{"formula": "Ti2Ge", "sg": "I4/mmm", "xc": "BEEF-vdW", "volume [Å³ per atom]": 16}